DFT results

Compound  Symmetry  System  Theory  Resistivity times mean free path, ρλ (along c) [10⁻¹⁶ Ω m²]
AgAl4  R-3m, rhombohedral  -  BEEF-vdW  8.462
HfLi  P4/nmm, tetragonal  -  PBEsol  18.56
Zr2Ga  P63/mmc, hexagonal  -  r2SCAN+D3(BJ)  6.906
HfMoWC2  R3m, rhombohedral  on the lattice of HfTiWC2  PBEsol  7.723
ZrNb  P4/nmm  -  PBEsol  8.922
RuCd2  P4/mmm, tetragonal  -  r2SCAN  12.72
Sc2In2C  R-3m, rhombohedral  -  r2SCAN  112.7